Computed values

[r2SCAN+rVV10] an amorphous solid of 55.0% N, 45.0% Si by atoms, at 2.8 g/cm³ (remark: a learned potential made the glass): pressure = -9.3 GPa
[DFT-r2SCAN] Ba8Zr3Ta4O24 [Cmmm]: E_f = -3.41 eV/atom
[DFT-PBEsol] MnCoPt2Ni2 [P2/m]: lowest q = 0 optical phonon frequency ν_opt (minus sign if imaginary) = 71.86 cm⁻¹
[r2SCAN+rVV10] amorphous Zr72Ta28 oxide (remark: a learned potential made the glass): ρ = 6.276 g/cm3, Young modulus = 119.651 GPa, average cation coordination = 6.375, avg. bond length = 2.096 angstrom, formation energy E_f = -3.459 eV/atom